Calculated properties

* Hf₀.₇₅V₀.₂₅B₂ in #191, random substitutional alloy: r²SCAN mean nearest neighbour distances (V–B) 2.44 Å, mean nearest neighbour distances (Hf–B) 2.48 Å
* CuInCr4Se8 in F-43m, spins parallel: LDA magnetic moment 0.84 μB per atom
* CGa₂Ta₄ in #55: r²SCAN mean Bader basin volume (Ta) 15.8 Å³, mean Bader basin volume (Ga) 17.8 Å³, mean Bader basin volume (C) 11.1 Å³
* delafossite CuO₂Y in #166: GAM calculated band gap 2.56 eV; vs experiment: CuO2Y (phase not stated): optical gap = 3.5 eV